First-principles data

formula  space group  case  functional  result
Mg2Si2PSbAs2  C2  -1.5% biaxial strain in the (001) plane  r2SCAN  lowest Γ-point phonon frequency excluding acoustic modes (imaginary reported as negative) 76.75 1/cm
C5H5Cl2N3  No. 45  -  r²SCAN+rVV10 shifted to the HSE06 gap  long-wavelength refractive index 1.87; high-frequency dielectric constant ε_∞ 3.50; index of refraction n for 589 nm light 1.94; Δn (long-wavelength limit) 0.046; birefringence (λ = 589 nm) 0.035; ν_d 16
AlPTe4  No. 112  -  r²SCAN+rVV10  V_zz(Te) 70.1 ×10²¹ V/m²; η_Q(Te) 0.34
BaGeZn  No. 194  -  r2SCAN  average phonon frequency of the Ba atoms 77 1/cm; average phonon frequency of the Zn atoms 130 1/cm; average phonon frequency of the Ge atoms 129 1/cm